Calculations on Ba5AuAg4 (P4/mmm) with r2SCAN+rVV10 yield a cell volume V (Z = 1) of 324.9 Å³ and a volume per atom of 32.49 Å³.

Calculations on Hf4Si3Ge (P2/m) with GGA-PBE yield a cell volume V of 144.7 Å³, a number of atoms in the cell of 8 and a volume per atom of 18.09 Å³.

With PET-OMat-S (machine-learned potential), we obtain for hexagonal SnZn₂Pt (P6₃/mmc) a cell volume V (Z = 2) of 147.5 Å³.

With r²SCAN, we obtain for orthorhombic Hf₅Ge₂Sb₂ (Cmce) a cell volume V of 742.7 Å³ and a number of formula units Z of 4.